First-principles data

When Zr₅GeBi₃ (space group P6₃/mcm, #193) is calculated with r2SCAN, the Ge-site V_zz is 10.4 ×10²¹ V/m², the Ge-site field-gradient asymmetry parameter is 0.00, the Ge quadrupolar coupling constant C_Q (absolute value) is 49.2 MHz, the Ge NQR frequency ν_NQR (highest line) is 8.20 MHz, the Bi-site V_zz is 16.1 ×10²¹ V/m² and the Bi-site field-gradient asymmetry parameter is 0.89.
We ran r2SCAN on LaSiTe₃ (space group R3̄, #148) and found that its E_form is -0.9 eV per atom.
We ran r2SCAN on ordered Hg₀.₂Zn₀.₈Te (space group I4̄, #82) and found that its E_form is -0.5 eV per atom.
When La₂TaPt₃Si₄ (space group P4̄m2, #115) is calculated with r2SCAN, the reflectance at a wavelength of 450 nm is 49 %, the reflectance at a wavelength of 550 nm is 47 %, the reflectance at a wavelength of 633 nm is 52 % and the reflectance at a wavelength of 650 nm is 52 %.
We ran r2SCAN+U on CrTaO₅ (space group Pnma, #62) and found that its Ta quadrupolar coupling constant C_Q (absolute value) is 325 MHz and its Ta NQR frequency ν_NQR (highest line) is 65.6 MHz.
When BaSr₅O₆ (space group C2/m, #12) is calculated with r2SCAN+rVV10, the atomic volume is 18 Å³/atom.
We ran r2SCAN on Sc2TeSe (space group P63/mmc) and found that its G is 43.3 GPa, its elastic modulus (E) is 110 GPa, its Poisson's ratio is 0.27, its crystallographic density D_x is 5.45 g cm⁻³, its bulk modulus (K) is 79.0 GPa and its universal elastic anisotropy index is 0.72.
When Cu2HgPbS2Se2 (space group Fmm2) is calculated with PET-OMAD-S (machine-learned potential), the B_0 is 60 GPa.
We ran r2SCAN+rVV10 on C₁₅H₁₆O₄ (space group P2₁, #4) and found that its electron DOS mass m_de is 9.5 m_e, its N_C (300 K) is 7.4e+20 cm^-3, its energy offset of the second conduction band from the first is 0.00 eV, its hole mass is 2.9 m_e, its m*_DOS,h is 5.4 m_e and its N_v at 300 K is 3.2e+20 cm^-3.
When a PrPt₂(111) [Fd3̄m]/iridium trifluoride (011̄2) [R3̄c] junction is calculated with r2SCAN+rVV10, the shortest distance across the interface is 2.37 Å and the interface dipole (ID) is -3.96 eV.
We ran HSE06 on K₂Li₂GeO₄ (space group P1̄, #2) and found that its calculated VBM–CBM gap is 5.4 eV.
When AlN (space group Fm-3m) (-2% uniaxial strain along [110]) is calculated with PBEsol (remark: doubtful), the electron band mass is 0.40 m_e.
When Ti₂Ni₂Cu₂GaAl (space group P4̄m2, #115) is calculated with r2SCAN (remark: metallic, and in good metals electrons carry most of the heat), the Pugh's ratio B/G is 2.60, the speed of sound (longitudinal) is 5.98 km s⁻¹, the shear-wave speed c_s is 3.02 km s⁻¹, the mean sound velocity v_m is 3.38 km s⁻¹, the Debye temperature is 430 K and the minimum lattice contribution to the thermal conductivity is 1.2 W/(m K).
When Zn₃BeTe₄ (space group P4̄3m, #215) is calculated with r2SCAN+rVV10 shifted to the HSE06 gap, the static refractive index n(0) is 2.70, the optical permittivity ε_opt is 7.26, the refractive index at 589 nm is 2.91, the reciprocal dispersive power is 9.7, the threshold energy for direct absorption of 1 per micrometer is 2.86 eV and the calculated energy difference ΔE (absorption onset minus band gap) is 0.08 eV.
When YZr₄N₄ (space group I4/m, #87) is calculated with r2SCAN, the absorptive part of the interband relative permittivity at 0.5 eV is 61, the absorptive part of the interband relative permittivity at 0.75 eV is 51, the absorptive part of the interband relative permittivity at 1 eV is 39, the absorptive part of the interband relative permittivity at 1.25 eV is 26, the absorptive part of the interband relative permittivity at 1.5 eV is 21 and the absorptive part of the interband relative permittivity at 2 eV is 18.
We ran HSE06 on an O vacancy defect (Vac_O) in Ag₂W₂O₇ (space group P1̄, #2) (site 2i at 0.17 0.51 0.7) (remark: further charges may be stable) and found that its (+2/0) CTL above the VBM is 1.96 eV and its (+2/0) CTL below the CBM is 0.89 eV.